DFT results

Formula; Space group; Functional; Unit cell volume [Å³]; Number of formula units Z
Hf2Ca3Se7; I4/mmm, #139; DFT-r2SCAN; 657.5; 2